Simulation summary

| crystal | symmetry | theory | DOS(EF) [per eV per atom] |
|---|---|---|---|
| MoNiPt2 | Pmmm | r²SCAN | 0.73 |
| BaPtAsO6 | P312 | r²SCAN | 0.14 |
| Co5Ge7 | I4mm | r²SCAN | 0.30 |
| AlNi2Zr2 | P4/mbm | r²SCAN | 0.60 |